DFT results

compound; space group; method; remark; result
BiIn₃Te₂; P3̄m1, No. 164; r²SCAN+rVV10; -; unit cell volume (Z = 1) 178.4 Å³
CdIBr; R3m, No. 160; r²SCAN+D4; -; unit cell volume (hexagonal axes, Z = 6) 593.1 Å³
AgIrTe4; P2/m; DFT-r2SCAN; -; unit cell volume (6 atoms) 164.2 Å³
MoAl₁₂; Im3̄, No. 204; DFT-PBE; -; unit cell volume (Z = 2) 435.7 Å³
rock-salt HfN; -; optB88-vdW; -; "unit cell volume (8 atoms) 92.16 Å³; volume per atom 11.52 Å³"
Ta₃Ru₈Al; R3m, No. 160; DFT-PBEsol; -; "unit cell volume (hexagonal axes) 540.1 Å³; number of atoms in the cell 36"
HP-Bi₂O₃; -; DFT-r2SCAN; -; unit cell volume (Z = 4) 321.0 Å³
ordered Cs₃OI₀.₅Cl₀.₅; P6̄m2, No. 187; DFT-r2SCAN; -; "unit cell volume 390.7 Å³; number of atoms in the cell 10"
CNCl; P3̄m1, No. 164; r²SCAN+D4; -; unit cell volume (Z = 2) 160.7 Å³
Zn₂SeTe; P3m1, No. 156; MACE-MPA-0 (machine-learned potential); -; "unit cell volume 106.9 Å³; number of formula units Z 1"
wurtzite HgS; P6₃mc, No. 186; DFT-PBE; -; unit cell volume (4 atoms) 108.0 Å³
MgO; P63/mmc; DFT-r2SCAN; -; "unit cell volume 149.3 Å³; number of atoms in the cell 16"
HfNbSe₂Te₂; P3m1, No. 156; r²SCAN+rVV10; -; "unit cell volume (6 atoms) 157.1 Å³; volume per atom 26.18 Å³"
Lu₂ZrO₅; C2/c, No. 15; DFT-HSE06; -; unit cell volume (Z = 4) 439.4 Å³
Nb₃ReS₄Se₄; P3m1, No. 156; GFN1-xTB (tight binding); doubtful: it relaxed to a cell whose proportions differ from the given one's by over 8%; unit cell volume (12 atoms) 204.4 Å³
Al₄AsSb₃; P3m1, No. 156; DFT-PBE; -; "unit cell volume 228.2 Å³; number of formula units Z 1; volume per atom 28.53 Å³"